Bi4O4Se3 [Amm2] was studied in r2SCAN+rVV10, where its unit-cell volume equals 429.9 Å³ and its number of atoms in the cell equals 22.

Within DFT (r2SCAN), Ag4AuRu3(SO4)8 [#2] is found to have a unit-cell volume of 622.6 Å³ and a number of atoms in the cell of 48.

Within PBEsol+D3(BJ), monoclinic KO3Cl [P21/m] is found to have a unit-cell volume (Z = 2) of 159.8 Å³.

ordered Ba1.5Ca0.5PbO4 [#164] was studied in DFT (PBEsol), where its unit-cell volume equals 254.4 Å³ and its number of atoms in the cell equals 14.

GaAlPSb [#25] was studied in rev-vdW-DF2, where its unit-cell volume equals 100.4 Å³ and its number of formula units Z equals 1.

Within DFT (r2SCAN), Cu2ZrAs2 [#164] is found to have a unit-cell volume (5 atoms) of 85.62 Å³.

Within DFT (PBEsol), Ta3NbAs2P2 [#8] is found to have a unit-cell volume of 260.1 Å³ and a number of formula units Z of 2.

ordered Ti0.75Zr0.25S2 [#10] was studied in DFT (LDA), where its unit-cell volume (12 atoms) equals 219.4 Å³.